DFT results

Bi₂PbTe₄ (space group R3m, rhombohedral) by r²SCAN+rVV10 → conventional cell volume (hexagonal axes) 729.5 Å³, number of formula units Z 3
AuPd₂Sc₅ (space group I4/mcm, tetragonal) by r2SCAN meta-GGA → conventional cell volume 647.7 Å³, number of formula units Z 4